Computed values

At the r2SCAN level, Dy6 Ir1 O12 (R-3) shows a hole eff. mass (ab plane) of 4.1 m_e and a hole effective mass along c of 6.1 m_e.

At the r2SCAN level, F7 Sc1 Sn1 (P21/c) shows an effective hole mass parallel to b of 40 m_e.

At the r2SCAN+rVV10 level, Cl4 K2 Mg1 (I4/mmm) shows a hole eff. mass (ab plane) of 4.3 m_e and a hole effective mass along c of 1.8 m_e.

At the r2SCAN+rVV10 level, Cl1 F3 Rb4 (Cmmm) shows a hole effective mass along c of 1.5 m_e and a mh* along a of 17 m_e.

At the r2SCAN+U+rVV10 level, Ag1 Br8 Fe2 Tl1 (C2/m) shows a mh* at 15° from [101] of 2.2 m_e, a mh* at 22° from [10−1] of 3.4 m_e and an effective hole mass parallel to b of 7.1 m_e.

According to r2SCAN+rVV10, Na2ZnGeSe4 (I-4) has a hole eff. mass (ab plane) of 1.1 m_e and a hole effective mass along c of 0.38 m_e.

According to r2SCAN, Cs2 Cu1 F4 (Cmce) has an effective hole mass parallel to b of 5.5 m_e and a hole effective mass along c of 5.5 m_e.

According to r2SCAN+rVV10, Br6 Ho1 Na3 (R3) has a hole eff. mass (ab plane) of 6.2 m_e and a hole effective mass along c of 2.6 m_e.

According to r2SCAN+rVV10, C17H40N8O10 (C2) has an effective hole mass parallel to b of 16 m_e and a mh* along a of 46 m_e.

At the r2SCAN+U level, LiCoAsO4 (P21/m) shows an effective hole mass parallel to b of 4.5 m_e, a hole band mass in a direction inclined at 6° to [001] of 4.7 m_e and a mh at 6° to the (100) plane normal of 43 m_e.

At the r2SCAN+rVV10 level, Ba1 H4 Na2 (Cmcm) shows a mh* along a of 1.4 m_e, an effective hole mass parallel to b of 1.7 m_e and a hole effective mass along c of 11 m_e.

According to r2SCAN+rVV10, Bi2 In1 K3 (Ibam) has a hole effective mass along c of 1.7 m_e, a mh* along a of 3.1 m_e and an effective hole mass parallel to b of 4.0 m_e.